Simulation summary

Ag2 Al1 Au1 F6 (C2/m)
functional: r²SCAN
distance to the next valence band: 0.12 eV

I1 In2 O8 Y1 (Cmmm)
functional: r²SCAN
distance to the next valence band: 0.57 eV

TlCu3Se2 (C2/m)
functional: r²SCAN
distance to the next valence band: 0.01 eV

Ba1 Ge3 O9 Zr1 (P-6c2)
functional: r²SCAN
distance to the next valence band: 0.02 eV

C14H9ClN2 (P2_1)
functional: r²SCAN+rVV10
distance to the next valence band: 0.00 eV

Li1 Na2 Se4 Ta1 (P-42m)
functional: r²SCAN+rVV10
distance to the next valence band: 0.00 eV

C12H12N4 (C2/c)
functional: r²SCAN+rVV10
distance to the next valence band: 0.26 eV

Ag1 Cl6 Cs2 Ga1 (Fm-3m)
functional: r²SCAN+rVV10
distance to the next valence band: 0.00 eV

Ba1 In1 O5 Ta1 (C2/c)
functional: r²SCAN
distance to the next valence band: 0.18 eV

Cs6WP4 (P63mc)
functional: r²SCAN+rVV10
distance to the next valence band: 0.27 eV

Cs2 F10 H4 Ti1 (P2_1/c)
functional: r²SCAN
distance to the next valence band: 0.00 eV

In1 Sc1 Te3 Zn1 (P2_1/m)
functional: r²SCAN+rVV10
distance to the next valence band: 0.45 eV